## SrLa3Ni2O8 in Amm2
r2SCAN+U results
pressure derivative of the band gap: -2.0 meV/GPa
calculated change in band gap per unit volumetric strain: 0.31 eV
calculated slope of the minimum direct gap vs. ln(V/V_0): -0.13 eV
relative change in magnetic moment per unit volumetric strain, (dM/M)/(dV/V): 0.35
bulk modulus: 156 GPa

## Hf3Si(130) surface in P4_2/n
r²SCAN results
electron work function: 3.69 eV